Simulation summary

We ran r²SCAN on Cl2CuO6Se2Sr2 (space group #14) and found that its hydrostatic pressure coefficient of the energy gap is -28.7 meV/GPa, its calculated volume deformation potential of the band gap a_V is 1.51 eV, its calculated V(∂E_g^dir/∂V) is 1.50 eV, its logarithmic volume derivative of the magnetic moment is 0.06 and its B is 52.7 GPa.

We ran r²SCAN on GeOS2Sr (space group #19) and found that its hydrostatic pressure coefficient of the energy gap is 30.3 meV/GPa, its calculated volume deformation potential of the band gap a_V is -0.89 eV, its calculated V(∂E_g^dir/∂V) is -0.89 eV and its B is 29.3 GPa.